First-principles data

formula & space group & functional & result \\
\hline
Sn$_3$Ag$_4$Ba$_2$Sb & #115 & r2SCAN & ε$_2$ at 0.5 eV excluding the intraband (Drude) term 83; ε$_2$ at 0.75 eV excluding the intraband (Drude) term 47; ε$_2$ at 1 eV excluding the intraband (Drude) term 23; ε$_2$ at 1.25 eV excluding the intraband (Drude) term 14; ε$_2$ at 1.5 eV excluding the intraband (Drude) term 13; ε$_2$ at 2 eV excluding the intraband (Drude) term 8.1 \\
In$_4$RuY & #51 & r2SCAN & ε$_2$ at 0.5 eV excluding the intraband (Drude) term 24; ε$_2$ at 0.75 eV excluding the intraband (Drude) term 22; ε$_2$ at 1 eV excluding the intraband (Drude) term 25; ε$_2$ at 1.25 eV excluding the intraband (Drude) term 32; ε$_2$ at 1.5 eV excluding the intraband (Drude) term 34; ε$_2$ at 2 eV excluding the intraband (Drude) term 24 \\
Ni$_2$TiSr & #123 & r2SCAN & ε$_2$ at 3 eV excluding the intraband (Drude) term 14; ε$_2$ at 5 eV excluding the intraband (Drude) term 4.5 \\
Al$_8$AgY$_3$ & #160 & r2SCAN & ε$_2$ at 0.5 eV excluding the intraband (Drude) term 121; ε$_2$ at 0.75 eV excluding the intraband (Drude) term 62; ε$_2$ at 1 eV excluding the intraband (Drude) term 39; ε$_2$ at 1.25 eV excluding the intraband (Drude) term 29; ε$_2$ at 1.5 eV excluding the intraband (Drude) term 28; ε$_2$ at 2 eV excluding the intraband (Drude) term 32 \\
NbCoIrGa & I-4m2 & r2SCAN & ε$_2$ at 3 eV excluding the intraband (Drude) term 24; ε$_2$ at 5 eV excluding the intraband (Drude) term 10 \\
In$_2$CuAgSe$_4$ & #121 & r2SCAN+rVV10 & ε$_2$ at 3 eV excluding the intraband (Drude) term 3.6; ε$_2$ at 5 eV excluding the intraband (Drude) term 7.0 \\
Ni$_4$HfSi$_2$ & #136 & r2SCAN & ε$_2$ at 0.5 eV excluding the intraband (Drude) term 122; ε$_2$ at 0.75 eV excluding the intraband (Drude) term 57; ε$_2$ at 1 eV excluding the intraband (Drude) term 29; ε$_2$ at 1.25 eV excluding the intraband (Drude) term 28; ε$_2$ at 1.5 eV excluding the intraband (Drude) term 30; ε$_2$ at 2 eV excluding the intraband (Drude) term 16 \\
Hf3MoB4 & Pm & r2SCAN & ε$_2$ at 0.5 eV excluding the intraband (Drude) term 36; ε$_2$ at 0.75 eV excluding the intraband (Drude) term 30; ε$_2$ at 1 eV excluding the intraband (Drude) term 22; ε$_2$ at 1.25 eV excluding the intraband (Drude) term 19; ε$_2$ at 1.5 eV excluding the intraband (Drude) term 19; ε$_2$ at 2 eV excluding the intraband (Drude) term 18 \\
AgAu5Al4 & Immm & r2SCAN & ε$_2$ at 3 eV excluding the intraband (Drude) term 9.4; ε$_2$ at 5 eV excluding the intraband (Drude) term 4.6 \\
Y2RuAuC & P4/mmm & r2SCAN & ε$_2$ at 0.5 eV excluding the intraband (Drude) term 35; ε$_2$ at 0.75 eV excluding the intraband (Drude) term 24; ε$_2$ at 1 eV excluding the intraband (Drude) term 17; ε$_2$ at 1.25 eV excluding the intraband (Drude) term 18; ε$_2$ at 1.5 eV excluding the intraband (Drude) term 16; ε$_2$ at 2 eV excluding the intraband (Drude) term 13 \\
Zn$_5$CuSc$_6$ & #65 & r2SCAN & ε$_2$ at 0.5 eV excluding the intraband (Drude) term 11; ε$_2$ at 0.75 eV excluding the intraband (Drude) term 4.5; ε$_2$ at 1 eV excluding the intraband (Drude) term 4.7; ε$_2$ at 1.25 eV excluding the intraband (Drude) term 14; ε$_2$ at 1.5 eV excluding the intraband (Drude) term 18; ε$_2$ at 2 eV excluding the intraband (Drude) term 15 \\
GaOsSc$_2$ & #123 & r2SCAN & ε$_2$ at 3 eV excluding the intraband (Drude) term 17; ε$_2$ at 5 eV excluding the intraband (Drude) term 13 \\